Computed values

[HSE06 + SOC] Ba2ScSbO6 [Fm-3m], electrons: S (900 K, doping 1e+18 cm⁻³) = -666 μV/K, S (900 K, doping 1e+19 cm⁻³) = -468 μV/K, S (900 K, doping 1e+20 cm⁻³) = -274 μV/K, S (900 K, doping 1e+21 cm⁻³) = -111 μV/K
[r2SCAN + SOC] Zn3Ti2O7 [Cmc21], electrons: S (900 K, doping 1e+18 cm⁻³) = -856 μV/K, S (900 K, doping 1e+19 cm⁻³) = -658 μV/K, S (900 K, doping 1e+20 cm⁻³) = -460 μV/K, S (900 K, doping 1e+21 cm⁻³) = -264 μV/K